1. Sc$_{5}$Pd$_{2}$Ga$_{5}$ (No. 71): DFT (r2SCAN) interband ε2 (0.5 eV) 60, interband ε2 (0.75 eV) 33, interband ε2 (1 eV) 30, interband ε2 (1.25 eV) 27, interband ε2 (1.5 eV) 23, interband ε2 (2 eV) 21
2. Sr2AgSn (P4/mmm): DFT (r2SCAN) interband ε2 (3 eV) 6.7, interband ε2 (5 eV) 3.9
3. Th$_{2}$CuSi$_{3}$ (No. 187): DFT (r2SCAN) interband ε2 (0.5 eV) 47, interband ε2 (0.75 eV) 36, interband ε2 (1 eV) 35, interband ε2 (1.25 eV) 36, interband ε2 (1.5 eV) 26, interband ε2 (2 eV) 25
4. La3Ge4 (Cmcm): DFT (r2SCAN) interband ε2 (3 eV) 15, interband ε2 (5 eV) 8.8
5. Pt$_{3}$B (No. 182): DFT (r2SCAN) interband ε2 (0.5 eV) 63, interband ε2 (0.75 eV) 74, interband ε2 (1 eV) 39, interband ε2 (1.25 eV) 28, interband ε2 (1.5 eV) 24, interband ε2 (2 eV) 17
6. YPdPt (No. 63): DFT (r2SCAN) interband ε2 (3 eV) 14, interband ε2 (5 eV) 7.1
7. LaPdCu$_{2}$ (No. 63): DFT (r2SCAN) interband ε2 (0.5 eV) 62, interband ε2 (0.75 eV) 40, interband ε2 (1 eV) 31, interband ε2 (1.25 eV) 33, interband ε2 (1.5 eV) 22, interband ε2 (2 eV) 16
8. TiNb$_{3}$V$_{8}$ (No. 156): DFT (r2SCAN) interband ε2 (0.5 eV) 87, interband ε2 (0.75 eV) 60, interband ε2 (1 eV) 51, interband ε2 (1.25 eV) 44, interband ε2 (1.5 eV) 44, interband ε2 (2 eV) 38
9. CaRh$_{2}$IrGa$_{4}$ (No. 166): DFT (r2SCAN) interband ε2 (3 eV) 11, interband ε2 (5 eV) 5.5
10. Y$_{2}$NiZn$_{16}$ (No. 160): DFT (r2SCAN) interband ε2 (3 eV) 18, interband ε2 (5 eV) 6.7
11. PbTe$_{3}$ (No. 229): r²SCAN+rVV10 interband ε2 (3 eV) 8.3, interband ε2 (5 eV) 1.5
12. BaAg$_{2}$GaGe (No. 129): DFT (r2SCAN) interband ε2 (3 eV) 6.8, interband ε2 (5 eV) 5.7
13. Sc$_{8}$N$_{5}$ (No. 166): DFT (r2SCAN) interband ε2 (3 eV) 3.7, interband ε2 (5 eV) 6.2
14. Na$_{2}$Ba$_{3}$Pd (No. 65): DFT (r2SCAN) interband ε2 (3 eV) 3.3, interband ε2 (5 eV) 1.6
15. BaLaS$_{2}$ (No. 194): r²SCAN+rVV10 interband ε2 (0.5 eV) 16, interband ε2 (0.75 eV) 7.1, interband ε2 (1 eV) 3.0, interband ε2 (1.25 eV) 2.8, interband ε2 (1.5 eV) 2.5, interband ε2 (2 eV) 1.8
16. TaSn$_{2}$ (No. 140): DFT (r2SCAN) interband ε2 (0.5 eV) 37, interband ε2 (0.75 eV) 31, interband ε2 (1 eV) 28, interband ε2 (1.25 eV) 25, interband ε2 (1.5 eV) 21, interband ε2 (2 eV) 18
17. Hf$_{3}$C$_{2}$ (No. 70): DFT (r2SCAN) interband ε2 (3 eV) 9.6, interband ε2 (5 eV) 6.9
18. CaZn$_{2}$ (No. 227): DFT (r2SCAN) interband ε2 (3 eV) 3.8, interband ε2 (5 eV) 6.5
19. TiCuAu (No. 107): DFT (r2SCAN) interband ε2 (3 eV) 12, interband ε2 (5 eV) 8.9
20. Ir2Ga9 (Pc): DFT (r2SCAN) interband ε2 (3 eV) 26, interband ε2 (5 eV) 11
21. YbZn13 (Fm-3c): DFT (r2SCAN) interband ε2 (3 eV) 21, interband ε2 (5 eV) 3.6
22. Hf$_{2}$IrN$_{2}$ (No. 139): DFT (r2SCAN) interband ε2 (0.5 eV) 2.7, interband ε2 (0.75 eV) 3.6, interband ε2 (1 eV) 2.0, interband ε2 (1.25 eV) 1.8, interband ε2 (1.5 eV) 3.0, interband ε2 (2 eV) 4.8
23. LaRh$_{3}$In$_{2}$ (No. 191): DFT (r2SCAN) interband ε2 (0.5 eV) 17, interband ε2 (0.75 eV) 13, interband ε2 (1 eV) 24, interband ε2 (1.25 eV) 19, interband ε2 (1.5 eV) 17, interband ε2 (2 eV) 12
24. AuBi$_{2}$As (No. 160): r²SCAN+rVV10 interband ε2 (3 eV) 9.8, interband ε2 (5 eV) 3.4
25. Ni$_{8}$Sb (No. 139): DFT (r2SCAN) interband ε2 (3 eV) 10, interband ε2 (5 eV) 7.1
26. RbRhIrSb$_{2}$ (No. 119): r²SCAN+rVV10 interband ε2 (3 eV) 7.4, interband ε2 (5 eV) 7.4
27. La$_{2}$Rh$_{4}$ZnSi$_{3}$ (No. 115): DFT (r2SCAN) interband ε2 (0.5 eV) 64, interband ε2 (0.75 eV) 48, interband ε2 (1 eV) 40, interband ε2 (1.25 eV) 26, interband ε2 (1.5 eV) 23, interband ε2 (2 eV) 16
28. La4AgGaO (Cmcm): DFT (r2SCAN) interband ε2 (3 eV) 8.1, interband ε2 (5 eV) 4.2
29. VNi$_{2}$PdPt (No. 11): DFT (r2SCAN) interband ε2 (3 eV) 16, interband ε2 (5 eV) 6.5
30. AgGaAl (No. 12): DFT (r2SCAN) interband ε2 (3 eV) 14, interband ε2 (5 eV) 2.8
31. Dy$_{6}$Ni$_{2}$Ga (No. 71): DFT (r2SCAN) interband ε2 (3 eV) 12, interband ε2 (5 eV) 5.5
32. Cu$_{2}$Zn$_{4}$Al (No. 65): DFT (r2SCAN) interband ε2 (0.5 eV) 38, interband ε2 (0.75 eV) 46, interband ε2 (1 eV) 46, interband ε2 (1.25 eV) 56, interband ε2 (1.5 eV) 51, interband ε2 (2 eV) 33